Compound; Space group; Functional; Volume-normalised absorption cross-section of a small spherical particle in water over 400–700 nm [μm²/μm³]; Volume-normalised absorption cross-section of a small spherical particle in water over 700–1350 nm [μm²/μm³]
Zr2PdPt9; P4/mmm; r²SCAN; 11; 3.8
TiRh2Al8; Immm; r²SCAN; 11; 4.9
La5Ga2; Ibam, No. 72; r²SCAN; 14; 4.2
Fe7Ge; I4/mmm, No. 139; r²SCAN; 16; 4.6